Computed values

crystal	symmetry	case	functional	result
Fe₅PdNi₆	Cmmm	uniaxial strain ε = -1.5% along [100]	PBEsol	longest Ni bond length in the first coordination shell 2.606 Å; average Poisson strain 0.599 %
RhNiAgIn₃	Amm2	under biaxial strain of +1% in the (001) plane	r²SCAN	longest Ni bond length in the first coordination shell 2.840 Å; (001) out-of-plane strain -0.979 %
NiCuAl	Cmcm	under biaxial strain of +1.2% in the (010) plane	r²SCAN	longest Ni bond length in the first coordination shell 3.103 Å; (010) out-of-plane strain -0.986 %